Simulation summary

At the r2SCAN meta-GGA level, tetragonal Zr2Ir2Sn in P4/mbm shows a unit cell volume (10 atoms) of 190.0 Å³.

At the vdW-DF-cx level, orthorhombic Ta3Pd in Cmmm shows a unit cell volume (Z = 2) of 134.8 Å³.